Calculated properties

With r2SCAN+rVV10, we obtain for Ba2Al2GeSi in P-6m2 a unit cell volume (6 atoms) of 166.6 Å³.
Calculations on CsCl-type HgLi with PBE+D3 yield a unit cell volume of 35.33 Å³ and a number of formula units Z of 1.
Calculations on monoclinic Fe5Ni2 in C2/m with PBEsol yield a volume of the unit cell (Z = 2) of 153.9 Å³.
Calculations on hexagonal BaHgSn in P63/mmc with SG4 yield a unit cell volume of 194.3 Å³, a number of formula units Z of 2 and a volume per atom of 32.39 Å³.
Calculations on Na3PO2S2 in C2 with r2SCAN+rVV10 yield a volume of the conventional unit cell (16 atoms) of 290.7 Å³ and a volume per atom of 18.17 Å³.
Calculations on L21 Cu2InY with LDA+SOC yield a volume of the conventional unit cell (Z = 4) of 270.2 Å³ and a volume per atom of 16.89 Å³.
With LDA, we obtain for tetragonal Al2GeN4Zn in I-4 a unit-cell volume of 168.5 Å³ and a number of formula units Z of 2.
With PBE, we obtain for hexagonal Nb4Ni3Zn5 in P63/mmc a cell volume V of 344.2 Å³ and a number of atoms in the cell of 24.
Calculations on orthorhombic Al4N3P in Amm2 with vdW-DF-cx yield a cell volume V of 204.4 Å³ and a number of formula units Z of 2.
Calculations on tetragonal BRh3Sn in P4/mbm with PBEsol yield a volume of the unit cell (Z = 2) of 137.1 Å³.
With GAM, we obtain for tetragonal CHf2N in P4/nmm a cell volume V (8 atoms) of 96.54 Å³.
Calculations on 2H-GeSi with r²SCAN yield a unit-cell volume of 85.76 Å³, a number of atoms in the cell of 4 and a volume per atom of 21.44 Å³.
With PW91, we obtain for rocksalt caesium chloride a unit-cell volume (8 atoms) of 350.9 Å³.
With MACE-MPA-0 (machine-learned potential), we obtain for SiC2N4 in Pn-3m a cell volume of 297.4 Å³ and a number of atoms in the cell of 14.
With PET-MAD-S 1.6+D3(BJ) (machine-learned potential), we obtain for monoclinic Cl2PoTe in C2/m a unit cell volume of 466.0 Å³ and a number of atoms in the cell of 16.
Calculations on hcp nickel in P63/mmc with r²SCAN yield a volume of the conventional unit cell of 21.12 Å³ and a number of atoms in the cell of 2.